compound, symmetry, method, result
orthorhombic intermetallic MgPd3, Pmmn, HSE06 hybrid DFT, theoretical bandgap 0.00 eV
monoclinic Ta3PtN (tantalum platinum nitride), P2_1/m, r2SCAN meta-GGA, real part of the dielectric function at 633 nm 3.7; dielectric loss factor ε″ at 633 nm wavelength 20
14H-SiC, P3m1, DD-RSH-CAM, theoretical minimum direct energy gap less the fundamental gap with the dielectric-dependent range-separated hybrid DD-RSH-CAM 1.22 eV
orthorhombic ordered CrAs0.25P0.75, Pmm2, r2SCAN meta-GGA, N(EF) 0.36 per eV per atom